Calculations on ThTiAsO in P4/nmm with r²SCAN yield an average QTAIM charge of Th of 2.35 e, an average QTAIM charge of Ti of 0.86 e, an average QTAIM charge of As of -1.84 e and an average QTAIM charge of O of -1.38 e.